orthorhombic IrWO₄ (No. 65), (010) surface plane, 10.0 Å film; DFT (PBE); mean density of states in a window of roughly ±0.2 eV centred on E_F: 0.411 states/eV per atom